First-principles data

crystal	symmetry	system	method	remark	computed band gap [eV]	measured
CaCd2P2	P-3m1	on the lattice of CaZn2P2	HSE06@PBE	-	1.76	-
Li3GeSb3Te7	No. 146	-	HSE06	-	0.94	-
TlInS2-III	No. 194	start: r²SCAN	GW (G0W0 from r2SCAN)	-	1.10	TlInS2 (C2/c): band gap 2.2 eV (indirect)
Pt2SeCl2	Imm2	-	HSE06	-	0.00	-
ordered GeS0.5Te0.5	No. 160	+1% biaxial strain in the (0001) plane	LDA	-	0.58	-
alpha-NaFeO2	-	-	r²SCAN	not the ground state	0.97	-
BeCdSSe	No. 156	-2.25% biaxial strain in the (0001) plane	PBE0@PBE	-	2.37	-
Cu3AgBr4	No. 221	-	HSEsol	-	1.60	-
CuC2N3	No. 63	-	HSE06	-	3.46	-
WSi2N4	P63/mmc	-	DD-r2SCANH with spin-orbit coupling	-	2.81	-
TiRhCoAl	No. 99	-	optB88-vdW	-	0.00	-
HgIn	R-3m	-	r2SCAN+rVV10	-	0.00	band gap 0 eV (a metal, no gap)
AgBiSCl2	No. 63	-	DD-r2SCANH with spin-orbit coupling	-	1.85	-
BiCr3Se6	No. 12	-	HSE06	-	0.78	-
LiC	No. 71	-	HSE06@PBE	-	4.67	-
KYbMn2O6	No. 65	-	r²SCAN	-	0.54	-
La3Ir9Pb2B4	C2/m	no spin	r²SCAN	-	0.00	-
Mn5CCl6	F-43m	-	r2SCAN+U	-	1.51	-
Sc2GaN3	Immm	-	AM05	-	0.80	-
Sc6Fe14Co8Al	No. 225	-	r²SCAN	-	0.00	-
α-cristobalite SiO2	No. 92	at 1.5 GPa	PBEsol	-	5.65	SiO2 (α-quartz, P3121) at ambient pressure: band gap 8.9 eV
PbHClF2	No. 11	-	r2SCAN+rVV10	-	4.49	-
Li2TaSbO6	No. 148	-	PBE0@PBE	-	5.69	-
SrScSiH	No. 187	-	HSE06	-	0.31	-